DFT results

We ran RPA@r2SCAN on Ni2 P2 Ta1 in P-3m1, #164 and found that its enthalpy of formation is -0.57 eV atom⁻¹.
We ran HSEsol on CuAu-ordered InGaSb₂ in P-4m2, #115 and found that its enthalpy of formation is -0.20 eV atom⁻¹.
We ran PBEsol+D3 on Ge1 O10 Si3 Sr2 in P-1, #2 (remark: doubtful: it includes the strain energy of another functional's geometry) and found that its enthalpy of formation is -2.82 eV atom⁻¹.
When Li1 Mg14 Mn1 O16 in Pmmm, #47 is calculated with r2SCAN+U, the enthalpy of formation is -2.93 eV atom⁻¹.
When Mo1 S4 Ta2 Te2 in P3m1, #156 is calculated with GAM (remark: doubtful: it includes the strain energy of another functional's geometry), the enthalpy of formation is -0.38 eV atom⁻¹.
We ran TPSS on Ca1 Lu2 O4 in Fd-3m, #227 (remark: doubtful: it includes the strain energy of another functional's geometry) and found that its enthalpy of formation is -3.48 eV atom⁻¹.
When C1 N1 Zr4 in I4₁md, #109 is calculated with r2SCAN meta-GGA, the enthalpy of formation is -1.04 eV atom⁻¹.
When Ca4 O9 Ta2 in P-3c1, #165 is calculated with r2SCAN meta-GGA, the enthalpy of formation is -3.33 eV atom⁻¹.